First-principles data

hexagonal Sc3RuCoAlGa3 [#174] by optPBE-vdW -> cell volume V (9 atoms) 151.6 Å³, volume per atom 16.84 Å³
MgCl2 [Pnnm] by r2SCAN meta-GGA -> cell volume V 130.2 Å³, number of formula units Z 2
tetragonal LaThCo4B4 [#123] by r2SCAN meta-GGA -> cell volume V (Z = 1) 128.7 Å³, volume per atom 12.87 Å³
tetragonal Ba3Zn2 [#123] by r2SCAN meta-GGA -> cell volume V (10 atoms) 398.7 Å³
orthorhombic K3BrCl2 [#71] by optB86b-vdW -> cell volume V (12 atoms) 385.1 Å³
rhombohedral PbNb2O6 [#146] by DFT (PBEsol) -> cell volume V (hexagonal axes) 1090 Å³, number of formula units Z 9
cubic ordered Zn0.25Cd0.75Se [#215] by Stillinger-Weber (force field) -> cell volume V (8 atoms) 211.2 Å³, volume per atom 26.40 Å³
cubic CuCd26Se26At [#216] by HSEsol -> cell volume V (216 atoms) 6044 Å³
triclinic K8Sr8PbSn7HCl38F [#1] by r2SCAN+rVV10 -> cell volume V (Z = 1) 1681 Å³
thortveitite-type Er2Si2O7 by r2SCAN meta-GGA -> cell volume V 279.8 Å³, number of atoms in the cell 22, volume per atom 12.72 Å³
monoclinic La4Gd12Al16O47 [#6] by r2SCAN meta-GGA -> cell volume V (79 atoms) 839.8 Å³, volume per atom 10.63 Å³
Y4SiPTe2 [P2/m] by DFT (PBEsol) -> cell volume V 204.8 Å³, number of formula units Z 1